When a-Nb₀.₄₇Bi₀.₂₄La₀.₁₅Zn₀.₁₄O₁.₉ is calculated with r2SCAN+rVV10 (remark: a learned potential made the glass), the vibrational entropy at 300 K is 2.80 k_B per atom and the zero-point energy is 62.3 meV/atom.

When Fe₅GdP₃ (Pnma) is calculated with r²SCAN, the energy above hull is 21 meV/atom, the cohesive energy is 4.77 eV/atom, the states at Fermi level is 0.48 per eV per atom, the unenhanced Sommerfeld coefficient is 10.08 mJ/(mol K²) and the density is 7.26 g/cm³.

When Co₃IrSi₂ (Pmc2₁) is calculated with PBEsol+DMFT, the electronic heat capacity coefficient γ is 19.512 mJ/(mol K²).

When Nb5Mo4 (I4/mmm) is calculated with r²SCAN, the energy above hull is 14 meV/atom, the cohesive energy is 6.19 eV/atom, the states at Fermi level is 0.62 per eV per atom, the unenhanced Sommerfeld coefficient is 13.14 mJ/(mol K²) and the density is 9.31 g/cm³.

We ran r²SCAN on amorphous W68Zr32 (remark: a learned potential made the glass) and found that its states at Fermi level is 0.79 per eV per atom and its bare Sommerfeld coefficient is 2.3 ×10⁻⁴ k_B/K per atom.

We ran PET-OMAD-S (machine-learned potential) on Al₂InPAs₂ (P3m1) and found that its lowest optical phonon at the zone centre (negative if imaginary) is 44.31 cm⁻¹, its mean linear thermal expansion coefficient at 300 K is 3.109 10⁻⁶/K, its thermal expansion coefficient across the c axis at 300 K is 3.139 10⁻⁶/K, its thermal expansion coefficient along the c axis at 300 K is 3.047 10⁻⁶/K, its mean Grüneisen parameter at 300 K is 0.394 and its heat capacity at constant pressure at 300 K is 134.40 J/(mol K).

We ran r²SCAN on SnAlCa (Pnma) and found that its energy above hull is 70 meV/atom, its cohesive energy is 3.41 eV/atom, its states at Fermi level is 0.39 per eV per atom, its unenhanced Sommerfeld coefficient is 2.73 mJ/(mol K²), its density is 4.11 g/cm³ and its formation energy with spin-orbit coupling is -0.433 eV/atom.

When spiroffite-type Co₂Te₃O₈ is calculated with r2SCAN+U, the isochoric heat capacity (50 K) is 49 J/(mol K), the isochoric heat capacity (100 K) is 118 J/(mol K), the isochoric heat capacity (200 K) is 207 J/(mol K), the isochoric heat capacity (298 K) is 254 J/(mol K), the isochoric heat capacity (600 K) is 302 J/(mol K) and the isochoric heat capacity (1000 K) is 316 J/(mol K).